First-principles data

crystal  symmetry  functional  result
RhCu  P-6m2  PET-OMat-S (machine-learned potential)  cell volume V 26.42 Å³; number of formula units Z 1; volume per atom 13.21 Å³
cobalt phosphoselenide  #61  HSE06  cell volume V (Z = 8) 349.3 Å³; volume per atom 14.56 Å³
MgSnO2  P4mm  revPBE+D3  cell volume V (Z = 1) 67.52 Å³; volume per atom 16.88 Å³
FeCuCo<sub>2</sub>Mn<sub>2</sub>Ni<sub>2</sub>  #99  GGA-PBE  cell volume V (Z = 1) 93.55 Å³; volume per atom 11.69 Å³